{"compound": "K8Pb", "space_group": "I4/mmm", "method": "r2SCAN", "net moment per formula unit [μB]": 1.99}
{"compound": "Tl2Cu8S7", "space_group": "I-4m2", "method": "r²SCAN+rVV10", "total magnetic moment [μB per formula unit]": 0.00}